## As3InLa2Pd4 (space group P-4m2)
r²SCAN results
centre of gravity of the occupied As 4p states with respect to the Fermi energy: -3.66 eV

## YZr2Zn6 (space group P6/mmm)
r²SCAN results
D(EF): 0.47 per eV per atom

## Ag2AuZr (space group I-4m2)
r2SCAN-L results
average volume per atom: 18.7 Å3/atom

## strontium yttrium niobate (space group Pn-3)
r²SCAN results
remark: has imaginary modes
most negative phonon frequency: -77 cm-1
largest phonon frequency in the Brillouin zone: 802 cm-1